Computed values

When a (11-20)-oriented epsilon-trinickel nitride surface (4.5 Å thick film) is calculated with r2SCAN+rVV10, the density of states within about 0.2 eV of the Fermi level is 0.979 states/eV per atom. When monoclinic RaMn2O4 (space group #11) is calculated with r2SCAN+U, the magnetic moment is 0.00 μB/atom. We ran r2SCAN on orthorhombic Sc3Mg2Cu2 (space group #65) and found that its volume is 20.0 Å³/atom. We ran HSE06 on monoclinic Rb3Y2ScTe6 (space group #12) and found that its calculated least direct gap is 2.58 eV, its calculated band gap with spin-orbit coupling is 1.55 eV and its calculated least direct gap with spin-orbit coupling is 2.26 eV. When tetragonal cerium fluorosulfide (space group #129) (calculated at 300 K) is calculated with r2SCAN, the frequency below which heat is carried in 100 nm grains (50%) is 82 cm-1 and the frequency below which heat is carried in 100 nm grains (90%) is 217 cm-1. We ran r2SCAN on NbIr deposited on BAs (001) and found that its interface energy is 1.05 J/m². When tetragonal W2CrB2 (space group #127) is calculated with r2SCAN, the field gradient Vzz (W) is -2.13 ×10²¹ V/m², the field gradient's asymmetry (W) is 0.74, the field gradient Vzz (Cr) is 1.80 ×10²¹ V/m², the field gradient's asymmetry (Cr) is 0.00, the quadrupole coupling size (Cr) is 6.53 MHz and the highest NQR line (Cr) is 3.27 MHz. When hexagonal NdCdGa (space group #189) is calculated with r2SCAN (remark: 4f levels left out), the calculated band gap is 0.00 eV. When hexagonal Nb5Si3B (space group #193) is calculated with r2SCAN, the phonon energy below which half of the resistivity at 77 K lies is 20 meV. When an isolated In impurity in ZrSi2-type hafnium digermanide is calculated with r2SCAN (remark: it replaces Ge; with a chemical potential of -0.06 eV for the replaced atom), the heat of solution from its element is 0.33 eV. When amorphous Al68Si32 oxide is calculated with r2SCAN+rVV10 (remark: a learned potential made the glass), the density is 2.846 g/cm³, the Young's modulus is 117.810 GPa, the mean coordination of the cations is 4.345, the mean bond length is 1.754 Å and the formation energy is -3.091 eV/atom. When monoclinic Y2CuGe2O8 (space group #8) is calculated with r2SCAN, the formation energy is -2.52 eV/atom. When the P42/mnm MnO2 (101)/I41/a SrAu2O4 (110) interface is calculated with r2SCAN+rVV10, the work of separation is 2.12 J/m², the shortest distance across is 1.85 Å and the interface dipole is 1.37 eV. We ran r2SCAN+U on trigonal barium manganese tantalate (space group #164) (calculated at 600 K) and found that its cubic forces at classical thermal displacements percent of harmonic is 21, its four phonon percent of heat carrying phonons scattering is 16 and its tunnelling percent of conductivity is 27. When Mn3Pb (space group Cmcm) is calculated with r2SCAN, the shear modulus is 29 GPa and the Young's modulus is 76 GPa. We ran r2SCAN on monoclinic HfZr2Fe2Pd2As4 (space group #6) and found that its shear modulus is 60.4 GPa, its Young's modulus is 156 GPa, its Poisson ratio is 0.29, its density is 8.50 g/cm³, its hydrostatic bulk modulus is 123 GPa and its universal anisotropy index is 0.22. We ran r2SCAN on Sr2TaNiS5 (space group P21) and found that its mean Bader basin volume (Sr) is 18.0 Å³, its mean Bader basin volume (Ni) is 12.2 Å³, its mean Bader basin volume (Ta) is 12.6 Å³ and its mean Bader basin volume (S) is 26.5 Å³. When monoclinic TaP2NCl12 (space group #15) is calculated with r2SCAN+rVV10, the distance to the next valence band is 0.00 eV. When 3R-copper(I) aluminate (under biaxial strain of -2% in the (11-20) plane) is calculated with PBEsol, the lowest optical phonon at the zone centre (negative if imaginary) is 147.1 cm⁻¹, the mean lattice thermal conductivity at 300 K is 67.68 W/(m K), the lattice thermal conductivity across the c axis at 300 K is 62.56 W/(m K), the lattice thermal conductivity along the c axis at 300 K is 77.92 W/(m K) and the mean lattice thermal conductivity at 300 K with a single isotope of each element is 68.83 W/(m K). Experiment gives unstrained CuAlO2 (delafossite, R-3m) a thermal conductivity of 3.5 W/(m K) (298 K) and a thermal conductivity of 3.5 W/(m K) (298 K, bulk material). We ran MACE-MPA-0 (machine-learned potential) on tetragonal Pt3CuAl2 (space group #123) (remark: without LO-TO splitting) and found that its highest zone-center phonon is 304 cm-1. When rhombohedral TaHSeS (space group #160) is calculated with HSE06, the calculated least direct gap is 2.78 eV, the calculated band gap with spin-orbit coupling is 2.29 eV and the calculated least direct gap with spin-orbit coupling is 2.67 eV. When Cs2KCoC6N6 (space group Fm-3m) is calculated with DD-r2SCANH, the calculated band gap is 9.58 eV. We ran r2SCAN on a (10-14)-oriented rhombohedral CoNiSi2 surface (space group #146) (spin polarization neglected) and found that its surface energy is 1.53 J/m2. When orthorhombic dicalcium stannate (space group #55) is calculated with r2SCAN, the mean linear thermal expansion at 300 K is 9.7 ppm/K, the mean linear thermal expansion from 300 to 1000 K is 11.1 ppm/K, the fully quasi harmonic thermal expansion at 300 K is 10.1 ppm/K, the mean Gruneisen parameter at 300 K is 1.47, the thermal pressure at 300 K is 3.7 MPa/K and the zero point swelling is 0.80 % of volume.